Computed values

1. Gd₂Pd₆In (P-3m1, #164): LDA+U electronic density of states near the Fermi level (within about 0.4 eV) 0.368 states/eV per atom, spin polarization near EF 5.34 %, largest on-site spin moment 6.917 μB
2. Hf₂Zr₂RuRh₃ (Cm, #8), 2/2 superlattice: HSE electronic density of states near the Fermi level (within about 0.4 eV) 0.326 states/eV per atom
3. Ta₂CoSi₂ (C2/m, #12), substitutional Ni impurity at the Co site, substituted fraction x = 1/6: HSE12s electronic density of states near the Fermi level (within about 0.4 eV) 0.305 states/eV per atom
4. SrCaY₂Au₄Zn₄ (C2/m, #12), +1.2% isotropic strain within the (001) plane: r²SCAN (remark: doubtful: the average over energy may be far from the value at the Fermi level itself, and can even change the other way) electronic density of states near the Fermi level (within about 0.4 eV) 0.584 states/eV per atom
5. Mg₂RhAl₄Ge₂ (C2/m, #12), neutral vacancy on the Ge sublattice, cell size N_atoms = 36: SCAN electronic density of states near the Fermi level (within about 0.4 eV) 0.256 states/eV per atom
6. MgZnZr2Rh2 (Imma): vdW-DF3-opt1 electronic density of states near the Fermi level (within about 0.4 eV) 0.617 states/eV per atom, mixing enthalpy with respect to P4/nmm MgZrRh and P4/nmm ZnZrRh 1.115 meV per atom
7. La₄BiS₇ (P-4m2, #115), P = 4 GPa: OFR2 electronic density of states near the Fermi level (within about 0.4 eV) 0.213 states/eV per atom
8. CaCu5-type SrPt₅, substitutional Al impurity at the Pt site (6-fold site), substituted fraction x = 1/30: r2SCAN+rVV10 electronic density of states near the Fermi level (within about 0.4 eV) 0.624 states/eV per atom